Computed values

| crystal | symmetry | case | theory | cubic anharmonic force as a percentage of the harmonic force at classical thermal displacements | percent 4-phonon contribution to τ⁻¹ of heat-carrying phonons | coherences' conductivity κC as a percentage of total lattice thermal conductivity |
|---|---|---|---|---|---|---|
| Cs3Sr2USe6 | C2/m | at 300 K | r2SCAN+rVV10 | 21 | 11 | 8 |